Computed values

When Mn2(PO4)3 in R-3 is calculated with r2SCAN+U, the total spin moment is 1.00 μB/formula unit. When VAu2 in Cmcm is calculated with OFR2 (remark: other calculations of this phase find no net moment), the total spin moment is 1.88 μB/formula unit. We ran PBEsol on Ir2Ni12CuAg in Cmmm (remark: doubtful: two programs disagree under PBEsol; another spin order may be lower) and found that its total spin moment is 7.03 μB/formula unit. When HfRu9 in Pmma is calculated with r2SCAN, the total spin moment is 0.00 μB/formula unit.